First-principles data

crystal, symmetry, system, theory, remark, result
CoCrTi2, Fm-3m, -, PBEsol+DMFT, -, largest persistent d-electron local moment in the paramagnet 0.861 μB; largest instantaneous d-shell magnetic moment 2.105 μB
Bi2CaO5, Cmcm, n-type carriers, r²SCAN + spin-orbit coupling, "The undoped crystal's own electrons and holes change the coefficient by 10 μV/K or more up to 10²¹ per cm³ at 300 K, up to 10²¹ at 600 K and up to 10²¹ at 900 K, and the second set's often at heavier doping and lower temperature too. Those values hang on the overlap, and on giving electrons and holes the same relaxation time. r2SCAN can close a real gap. HSE06 gives these bands no gap", "S (600 K, doping 1e+18 cm⁻³) -5 μV K⁻¹; S (600 K, doping 1e+19 cm⁻³) -5 μV K⁻¹; S (600 K, doping 1e+20 cm⁻³) -4 μV K⁻¹; S (600 K, doping 1e+21 cm⁻³) -2 μV K⁻¹"